| Formula | Symmetry | Theory | Result |
|---|---|---|---|
| Y2Pt3Cu14 | R-3m, #166 | DFT-r2SCAN | calculated bandgap energy 0.00 eV |
| BaPaNbO6 | P-6c2, #188 | DFT-r2SCAN | ρ_calc 5.97 g/cm^3; formation energy with respect to competing phases 55 meV/atom; atomisation energy per atom 6.92 eV per atom |